DFT results

With r2SCAN, we obtain for BaTcO₄ (barium technetium oxide) (I4₁/a) a magnetic moment of 0.00 μB per atom.
Calculations on Ba₂GaF₈ (barium gallium fluoride) (P1̄) with r2SCAN yield a magnetic moment of 0.09 μB per atom.
Calculations on Mn2Al3Si3O11(OH)3 (P21/m) with rVV10 (remark: in its own antiferromagnetic order) yield a magnetic moment of 0.00 μB per atom.
Calculations on Sc₃CoGe₃ (scandium cobalt germanide) (C2/m) with r2SCAN yield a magnetic moment of 0.00 μB per atom.
With EV93, we obtain for Ba3VSe5 (I4/mcm) a magnetic moment of 0.11 μB per atom.
With r2SCAN, we obtain for RbInSn₃Ge₂ (rubidium indium tin germanide) (Pc) a magnetic moment of 0.00 μB per atom.
With LDA (VWN), we obtain for the W-Ni compound WNi₇ (Fm3̄m) (+1.6% uniaxial strain along [111]) (remark: doubtful) a magnetic moment of 0.00 μB per atom.
Calculations on Sn₂MoO₄ (tin molybdenum oxide) (P4/nmm) with r2SCAN+rVV10 yield a magnetic moment of 0.00 μB per atom.
With PBEsol, we obtain for Y₂Ni₃MnGe₄ (yttrium nickel manganese germanide) (P4̄m2) a magnetic moment of 0.23 μB per atom.
Calculations on CsIrP (cesium iridium phosphide) (P4/nmm) with r2SCAN+rVV10 yield a magnetic moment of 0.08 μB per atom.
With r2SCAN+U+rVV10, we obtain for CsNiCoCl₆ (cesium nickel cobalt chloride) (P312) a magnetic moment of 0.22 μB per atom.
Calculations on Cu3MnSe4 (P-43m) with r2SCAN yield a magnetic moment of 0.25 μB per atom.
With r2SCAN+U, we obtain for BiMn2O2(PO4) (Pnma) a magnetic moment of 0.00 μB per atom.
With r2SCANh, we obtain for Li₃Sb₂(BO₃)₃ (P2₁/c) a magnetic moment of 0.00 μB per atom.
With r2SCAN, we obtain for Be4Sc2CO2N2 (I4/mmm) a magnetic moment of 0.00 μB per atom.
Calculations on the La-Ag-Sn compound La₃AgSn₃ (C2/m) with PBEsol yield a magnetic moment of 0.00 μB per atom.